First-principles data

Task: estimate the DFT (r2SCAN) result for NiPt$_2$Zn$_3$ (P4/mmm).
Answer: distance between the nearest nickel and zinc atoms 2.49 Å and distance between the nearest platinum and zinc atoms 2.65 Å

Task: estimate the r2SCAN+rVV10 shifted to the HSE06 gap result for CdIn$_2$Br$_2$Cl$_2$ (C2/m).
Answer: long-wavelength refractive index 2.18, electronic dielectric constant 4.76, refractive index at 589 nm 2.32, optical anisotropy Δn in the long-wavelength limit 0.108, refractive-index anisotropy at 589 nm 0.148 and V$_d$ 11

Task: estimate the r2SCAN+U result for a statistically disordered mixed crystal of CaV$_{0.5}$Zr$_{0.5}$O$_3$ (Pnma).
Answer: mixing enthalpy ΔH$_{mix}$ 27.1 meV/atom, regular solution parameter Ω 0.541 eV per shared site, net spin magnetization 0.00 μ_B/atom, crystallographic density D$_x$ 4.44 g/cc and excess volume relative to Vegard's law 0.8 %

Q: What does r2SCAN+rVV10 give for Sc$_4$SnSbTe$_2$ (P2/m)?
A: The compression modulus is 68 GPa.

Task: estimate the DFT (r2SCAN) result for LaSb3O9 (Cmcm).
Answer: formation energy relative to the convex hull 0.0 meV/atom, E$_{coh}$ 4.87 eV per atom, crystallographic density D$_x$ 6.25 g/cc and energy of formation including the spin-orbit interaction -2.004 eV per atom

Task: estimate the r2SCAN+rVV10 result for Cu(100) covered by V$_2$AlC(0001), lattice match 4.
Answer: separation work 4.42 J m-2, shortest film–substrate distance 2.47 Å and contact potential difference (CPD) 0.247 eV

Q: What does HSE12 give for MoPt2-type WPt$_2$ (biaxially strained by +1% in the (001) plane)?
A: The calculated VBM–CBM gap is 0.00 eV.

Task: estimate the DFT (r2SCAN) result for La$_2$Au$_5$Si$_3$ (Ibam).
Answer: N(E$_F$) including spin-orbit coupling 0.42 per eV per atom

Task: estimate the hybrid DFT (HSE06) result for ScCdNi$_4$ (F$\bar{4}$3m) (ε_[001] = +2%, uniaxial).
Answer: mean atomic volume 13.3 Å3/atom

Task: estimate the hybrid DFT (HSE06) result for KLiMnO$_2$ (C2/m).
Answer: calculated minimum direct energy gap 3.28 eV

Q: What does r2SCAN with HSE06 band edges give for the S$_{F}$ defect in BaZn(BO$_3$)F (P$\bar{6}$) (remark: further charges may be stable)?
A: The (+3/+1) level relative to the valence band maximum is 0.92 eV and the (+3/+1) level's depth below the conduction band minimum is 4.55 eV.

Q: What does HSE12 give for BaMgC4 (Cmmm)?
A: The calculated VBM–CBM gap is 3.53 eV.

Q: What does hybrid DFT (HSE06) give for Ag$_3$NbS$_4$ (Pmn2$_1$)?
A: The calculated minimum direct energy gap is 2.28 eV and the calculated energy gap including spin-orbit interaction is 2.02 eV.

Q: What does hybrid DFT (HSE06) give for a (0001) slab of Ir$_4$Ni (R$\bar{3}$m) (10.7 Å thick layer)?
A: The calculated VBM–CBM gap is 0.00 eV.

Task: estimate the r2SCAN+rVV10 result for Ca$_2$ScZrBi$_4$ (P2/m).
Answer: wavelength of the dip in reflectivity 480 nm and reflectivity at the bottom of the spectral dip 33 %

Task: estimate the hybrid DFT (HSE06) result for Rb10O3Br4 (I4/mmm).
Answer: calculated minimum direct energy gap 1.68 eV and calculated energy gap including spin-orbit interaction 1.68 eV

Task: estimate the DFT (r2SCAN) result for ZrPd$_4$As$_2$ (P4$_2$/mnm).
Answer: density of states at the Fermi energy 0.76 per eV per atom

Task: estimate the DFT (r2SCAN) result for FrCu(SO$_4$)$_2$ (P$\bar{1}$).
Answer: average atomic basin volume of francium from Bader analysis 40.8 Å^3, average atomic basin volume of copper from Bader analysis 9.8 Å^3, average atomic basin volume of sulfur from Bader analysis 3.7 Å^3 and average atomic basin volume of oxygen from Bader analysis 15.9 Å^3

Task: estimate the DFT-PBEsol result for Ag2CdSiTe4 (I-42m).
Answer: lowest zone-center optical phonon frequency (negative if imaginary) 27.40 1/cm, Tr(κ$_L$)/3 at 300 K 1.352 W/m-K, κ$_{ph}$(300 K) perpendicular to the c axis 1.407 W/m-K, κ$_{ph}$ ∥ c at 300 K 1.243 W/m-K and average lattice thermal conductivity of the isotopically pure crystal at 300 K 1.368 W/m-K

Task: estimate the r2SCAN + spin-orbit coupling result for holes in V2O3(SeO4)2 (C2/c).
Answer: highest power factor normalised by the relaxation time at 300 K 10 ×10¹⁰ W/(m K² s) and highest power factor normalised by the relaxation time at 600 K 13 ×10¹⁰ W/(m K² s)

Q: What does hybrid DFT (HSE06) give for LiNH$_2$SO$_3$ (Pca2$_1$)?
A: The calculated VBM–CBM gap is 7.46 eV.

Task: estimate the DFT (r2SCAN) result for Sc$_2$N (R$\bar{3}$m).
Answer: crystallographic density D$_x$ 3.60 g/cc, ΔE vs. competing phases 49 meV/atom, E$_{coh}$ 5.70 eV per atom and DOS at the Fermi level 0.74 per eV per atom

Q: What does HSE06 + spin-orbit coupling give for conduction electrons in Ce(SO$_4$)$_2$·4H$_2$O (Fddd) (remark: The electrons are so heavy that they may hop rather than move in bands, which the calculation assumes)?
A: The S at carrier concentration 1e+18 cm⁻³ and T = 300 K is -895 μV/K, the S at carrier concentration 1e+19 cm⁻³ and T = 300 K is -697 μV/K, the S at carrier concentration 1e+20 cm⁻³ and T = 300 K is -499 μV/K and the S at carrier concentration 1e+21 cm⁻³ and T = 300 K is -300 μV/K.

Q: What does the study of a defect (r2SCAN, against HSE06's band edges) give for the H$_{i}$ defect in B$_2$AsP (P$\bar{4}$m2)?
A: The energy of formation of the defect with the Fermi energy at the gap centre, in the growth limit that favours it is 3.00 eV.

Q: What does EAM (force field) give for Mo$_8$Pd (I4/mmm)?
A: The compression modulus is 239 GPa.

Q: What does r2SCAN+rVV10 with HSE06 band edges give for BaSe$_3$(100) on a SiC(100) (F$\bar{4}$3m) substrate, lattice match 2?
A: The ΔE$_v$ (BaSe$_3$ relative to SiC) is 0.848 eV and the ΔE$_c$ (BaSe$_3$ relative to SiC) is 0.482 eV.

Q: What does DFT (r2SCAN) give for GdWB4 (Pbam)?
A: The formation energy relative to the convex hull is 0.0 meV/atom, the E$_{coh}$ is 6.73 eV per atom, the crystallographic density D$_x$ is 9.91 g/cc and the energy of formation including the spin-orbit interaction is -0.594 eV per atom.

Task: estimate the r2SCAN+rVV10 result for a (101) slab of AgCuSnTe$_3$ (P2$_1$/m) (Sn-terminated, with Te beneath).
Answer: vertical relaxation of surface tin (negative towards the centre of the slab) -0.40 Å

Task: estimate the r2SCAN+rVV10 result for Rb4La3YS8 (R-3m).
Answer: n(Rb 4p) per atom summed over filled states 6.0, centre of gravity of the occupied Rb 4p states with respect to the top of the valence band -9.83 eV, n(La 5d) per atom summed over filled states 1.7, n(La 4f) per atom summed over filled states 0.2, centre of gravity of the occupied La 4f states with respect to the top of the valence band -0.59 eV and n(Y 4d) per atom summed over filled states 1.7

Task: estimate the the study of a defect (r2SCAN, against HSE06's band edges) result for the H$_{i}$ defect in Na$_2$MgSbBr (P4/nmm).
Answer: energy of formation of the defect with the Fermi energy at the gap centre, in the growth limit that favours it 1.57 eV

Q: What does DFT (r2SCAN) give for Ag$_4$Au$_4$Ga (I4/mmm)?
A: The average atomic basin volume of silver from Bader analysis is 16.0 Å^3, the average atomic basin volume of gold from Bader analysis is 19.2 Å^3 and the average atomic basin volume of gallium from Bader analysis is 14.1 Å^3.

Task: estimate the DFT (LDA) result for BiInSb$_2$Se$_6$ (Cm).
Answer: calculated smallest direct gap 0.688 eV